Simulation summary

With PBEsol+DMFT at 600 K with a fixed double counting, paramagnetic, we obtain for FeCrScSi$_{2}$ in No. 131 a DMFT gap in the paramagnetic phase of 0.0 eV, an equal-time local moment from DMFT of 2.61 μ_B and a long-time local moment from DMFT of 1.8 μ_B. Calculations on FeLu$_{3}$Na$_{4}$O$_{8}$ in No. 12 (double counting: following, kelvin: 600) with PBEsol+DMFT at 600 K, paramagnetic yield a DMFT gap in the paramagnetic phase of 4.5 eV, a largest PM-state long-lived site magnetic moment along one axis calculated with DMFT of 4.7 μ_B and a largest single-axis instantaneous local moment from dynamical mean-field theory of 4.77 μ_B. Calculations on Hf$_{3}$MnN$_{3}$ in No. 123 (double counting: following, kelvin: 600) with PBEsol+DMFT at 600 K, paramagnetic yield a DMFT gap in the paramagnetic phase of 0.0 eV, a m*/m$_{band}$ (DMFT) of 1.7, a DMFT Sommerfeld coefficient per mole of formula units of 16.8 mJ/(mol K²), a long-time local moment from DMFT of 0.7 μ_B and an equal-time local moment from DMFT of 1.91 μ_B. Calculations on Co$_{2}$Ni$_{4}$K$_{3}$Te$_{6}$ in No. 71 (j: 0.44, double counting: fixed, kelvin: 600) with PBEsol+DMFT at 600 K with J = 0.44 eV and a fixed double counting, paramagnetic yield a DMFT gap in the paramagnetic phase of 0.0 eV, a m*/m$_{band}$ (DMFT) of 1.9, a DMFT Sommerfeld coefficient per mole of formula units of 82.4 mJ/(mol K²), a largest PM-state long-lived site magnetic moment along one axis calculated with DMFT of 0.8 μ_B and a largest single-axis instantaneous local moment from dynamical mean-field theory of 1.52 μ_B. Calculations on YFe3Co2 in Cmmm (double counting: fixed, kelvin: 600) with PBEsol+DMFT at 600 K with a fixed double counting, paramagnetic yield a DMFT gap in the paramagnetic phase of 0.0 eV, a largest PM-state long-lived site magnetic moment along one axis calculated with DMFT of 1.9 μ_B and a largest single-axis instantaneous local moment from dynamical mean-field theory of 2.38 μ_B. Calculations on MoCoCl$_{5}$ in No. 12 (double counting: following, kelvin: 600) with PBEsol+DMFT at 600 K, paramagnetic yield a DMFT gap in the paramagnetic phase of 1.8 eV, a largest PM-state long-lived site magnetic moment along one axis calculated with DMFT of 2.9 μ_B and a largest single-axis instantaneous local moment from dynamical mean-field theory of 3.02 μ_B. Calculations on TcLiO$_{3}$ in No. 161 (double counting: following, kelvin: 600) with PBEsol+DMFT at 600 K, paramagnetic yield a DMFT gap in the paramagnetic phase of 0.0 eV, a m*/m$_{band}$ (DMFT) of 1.7, a DMFT Sommerfeld coefficient per mole of formula units of 13.6 mJ/(mol K²), a largest PM-state long-lived site magnetic moment along one axis calculated with DMFT of 0.7 μ_B and a largest single-axis instantaneous local moment from dynamical mean-field theory of 1.87 μ_B. With PBEsol+DMFT at 1200 K, paramagnetic, we obtain for MgAlCrO4 in Imma (double counting: following, kelvin: 1200) a DMFT gap in the paramagnetic phase of 3.3 eV, a largest PM-state long-lived site magnetic moment along one axis calculated with DMFT of 2.9 μ_B and a largest single-axis instantaneous local moment from dynamical mean-field theory of 3.08 μ_B.